When Si: silicon with 1 C and 1 P added, and 3 Si removed, in charge state +1, structure de65fd is calculated with DFT-r2SCAN, the energy from the start is -0.66 eV.